Simulation summary

At the HSEsol level, double perovskite tricalcium tellurate shows a magnetic moment of 0.00 μB per formula unit.